Computed values

monoclinic BaPd(PO4)2 in C2/m, no. 12 | r²SCAN | electron Frohlich coupling: 3.85 | electron polaron binding: 188 meV | mean longitudinal polar phonon: 47 meV
orthorhombic BaY2Te4 in Pnma, no. 62 | r²SCAN+rVV10 and r²SCAN | electron Frohlich coupling: 1.19 | electron polaron binding: 26 meV | electron polaron mass: 0.56 m_e | hole Frohlich coupling: 1.37 | hole polaron binding: 30 meV | hole polaron mass: 0.75 m_e